compound  symmetry  functional  calculated energy gap [eV]
Rb₂NaLi₃H₆  No. 5  hybrid DFT (HSE06)  3.74